Computed values

Within r2SCAN meta-GGA, tetragonal PtTi₂O₆ (space group P4₂/mnm, tetragonal) is found to have a magnetic moment of 0.00 μB per formula unit.

Within r2SCAN meta-GGA, orthorhombic BaSrPtH₆ (space group Pbam, orthorhombic) is found to have a magnetic moment per formula unit of 0.00 μB.

monoclinic TiNb₆S₈ (space group P2/m, monoclinic) was studied in r2SCAN meta-GGA, where its total spin moment per formula unit equals 0.00 μB.

Within r²SCAN+rVV10, C7H9CuMo3N5O10 (space group P21/m) is found to have a total spin moment of 0.00 μB per formula unit.

trigonal SrMn₂Bi₂ (space group P3̄m1, trigonal) was studied in r2SCAN meta-GGA (remark: not the ground state), where its magnetic moment equals 9.90 μB per formula unit.

trigonal KTa₄W₈N₁₆ (space group P3̄m1, trigonal) was studied in r2SCAN meta-GGA, where its magnetic moment equals 0.00 μB per formula unit.

MnTcBr4Cl2 (space group C2) was studied in r²SCAN+U, where its total moment μ_tot equals 0.00 μB per formula unit.

Within r2SCAN meta-GGA, trigonal Na₂OsF₇ (space group P3̄, trigonal) (remark: the magnetic order is undecided) is found to have a magnetic moment of 0.00 μB per formula unit.